First-principles data

Mg2GaCrN4 (Pmn21) was studied in r²SCAN, where its enthalpy of formation equals -0.8 eV per atom.
Within r²SCAN, AgCu3Ta4O12 (Im-3) is found to have a number of 2p electrons per oxygen atom in filled states of 5.0 and an O 2p-band center vs. VBM (occupied states) of -5.71 eV.
Within r²SCAN+rVV10, Al0.61Mg0.31Si0.08O1.385 glass (remark: a learned potential made the glass; this method failed its lab check; its conductivities tend to be low) is found to have a kAF (T = 600 K) of 1.73 W/m-K.
Within r²SCAN, Sr4NiZn3 (Pmm2) (remark: metallic, and in good metals electrons carry most of the heat) is found to have a bulk-to-shear modulus ratio of 2.21, a speed of sound (longitudinal) of 3.19 km s⁻¹, a S-wave velocity VS of 1.69 km s⁻¹, a Debye-averaged speed of sound of 1.89 km s⁻¹, a characteristic Debye temperature Θ of 182 K and a minimal lattice thermal conductivity (k_min) of 0.38 W/m-K.